Crystal, Symmetry, Method, Remark, Result
Ce3In, "Pm-3m, No. 221", PBEsol, -, cell volume V (Z = 1) 103.5 Å³
N3Sc2Y, "Immm, No. 71", PBEsol, -, cell volume V 146.7 Å³; number of formula units Z 2; volume per atom 12.23 Å³
cubic cesium potassium antimonide, -, r²SCAN, -, cell volume V 646.5 Å³; number of formula units Z 4; volume per atom 40.41 Å³
B2FeO4, "C2/c, No. 15", HSE06, not the ground state, cell volume V (28 atoms) 226.3 Å³; volume per atom 8.084 Å³
AgFeO6Se2, "Pna2_1, No. 33", r²SCAN+U, -, cell volume V 565.2 Å³; number of formula units Z 4
CuGaRu, "P4/nmm, No. 129", PBEsol, -, cell volume V (Z = 2) 77.62 Å³
HgPt4, "R-3m, No. 166", HSE06, -, "cell volume V (hexagonal axes, Z = 3) 240.3 Å³"
delafossite CoO2Pt, -, vdW-DF-cx, -, "cell volume V (hexagonal axes, Z = 3) 122.2 Å³"
Ag2F8PbZr, "Pmmm, No. 47", r²SCAN, -, cell volume V 178.0 Å³; number of formula units Z 1
La3O4Te4Y, "C2, No. 5", r²SCAN, -, cell volume V (24 atoms) 552.3 Å³
AlGaMnTe4, "P-1, No. 2", r²SCAN+rVV10, -, cell volume V (Z = 2) 447.6 Å³
Pt3Se2, "R32, No. 155", HSE06, -, "cell volume V (hexagonal axes, 15 atoms) 279.5 Å³"
LiCH3O3, Pna21, PBE+D3(BJ), -, cell volume V 306.1 Å³; number of atoms in the cell 32
Hf3Ni2Ta, "Fmm2, No. 42", r²SCAN+rVV10, -, cell volume V 403.8 Å³; number of atoms in the cell 24; volume per atom 16.82 Å³
yttrium pyrogermanate, "P-1, No. 2", r²SCAN, -, cell volume V 561.0 Å³; number of atoms in the cell 44; volume per atom 12.75 Å³
AgCuLa2, "Fm-3m, No. 225", r²SCAN+SOC, -, cell volume V (Z = 4) 417.9 Å³
rhombohedral zinc indium sulfide, -, SevenNet-l3i5+D3(BJ) (machine-learned potential), -, cell volume V (hexagonal axes) 480.7 Å³; number of atoms in the cell 21
titanium tetrachloride, "P2/c, No. 13", PET-OMat-S+D3(BJ) (machine-learned potential), -, cell volume V 248.8 Å³; number of atoms in the cell 10
BrFLiRb, "R3m, No. 160", r²SCAN+D4, -, cell volume V (hexagonal axes) 267.1 Å³; number of formula units Z 3
Ge2BiTaO6, Amm2, MACE-MPA-0 (machine-learned potential), -, cell volume V 320.8 Å³; number of formula units Z 2; volume per atom 16.04 Å³
InTi2W, "Fm-3m, No. 225", r²SCAN+rVV10, -, cell volume V (16 atoms) 271.0 Å³
manganese phosphide, "P6_3/mmc, No. 194", PBE, -, cell volume V 52.19 Å³; number of atoms in the cell 4; volume per atom 13.05 Å³
BeSe2Zn, "P1, No. 1", MACE-MPA-0 (machine-learned potential), -, cell volume V 163.8 Å³; number of formula units Z 2
YScZnIn, F-43m, SevenNet-l3i5 (machine-learned potential), -, cell volume V 369.1 Å³; number of formula units Z 4
Se2TlY, "R-3m, No. 166", SOGGA, -, "cell volume V (hexagonal axes, 12 atoms) 328.3 Å³"
Cl4LiTl, "C2/m, No. 12", r²SCAN+rVV10, -, cell volume V (Z = 2) 285.5 Å³
Ag2GeS3SeZn, "Cm, No. 8", PET-OMAD-S (machine-learned potential), -, cell volume V (Z = 2) 345.8 Å³; volume per atom 21.61 Å³
chalcopyrite CuAlS2, I-42d, PET-OMAD-S (machine-learned potential), -, cell volume V (16 atoms) 288.8 Å³
Ca4OSe3, "Pm-3m, No. 221", PET-OMAD-S (machine-learned potential), -, cell volume V 182.7 Å³; number of atoms in the cell 8
As3Ga2In4P3, "Cm, No. 8", PET-OMat-S (machine-learned potential), -, cell volume V (24 atoms) 623.8 Å³
Cu3Mg, "R-3m, No. 166", r²SCAN, -, cell volume V (hexagonal axes) 496.1 Å³; number of atoms in the cell 36
Al3CoNiRu, "P4mm, No. 99", PBEsol, -, cell volume V (Z = 1) 72.73 Å³